r²SCAN gives Au2 Ge1 La1 (P6_3/mmc, hexagonal) an electron occupation of the 4s subshell per germanium atom of 1.6, a centre of gravity of the occupied Ge 4s states with respect to the Fermi energy of -8.10 eV, an electron occupation of the 4p subshell per germanium atom of 3.0 and a centre of gravity of the occupied Ge 4p states with respect to the Fermi energy of -2.73 eV.